First-principles data

Formula	Space group	Theory	Fermi-level density of states [per eV per atom]
La6RhSe3S2	C2/m	r2SCAN+rVV10	0.55
Ga4 Mg1 Pt2 Sc1	Amm2, orthorhombic	r2SCAN	0.34
Ag5 Pd6 Te1	Immm, orthorhombic	r2SCAN	0.29
B4 Er1 V1	Pbam, orthorhombic	r2SCAN	0.16
Fe1 Ni2 Zn1	Pmmm, orthorhombic	r2SCAN	0.52
Ni9 Si2 Ta1	P4/mmm, tetragonal	r2SCAN	0.30
CoNi2Pt8	C2/m	r2SCAN	0.92
Ni4 P3 Sc2	P-62m, hexagonal	r2SCAN	0.42